First-principles data

| crystal | symmetry | method | conventional cell volume [Å³] | number of atoms in the cell |
|---|---|---|---|---|
| CaSO2 | Aea2 | r²SCAN | 227.3 | 16 |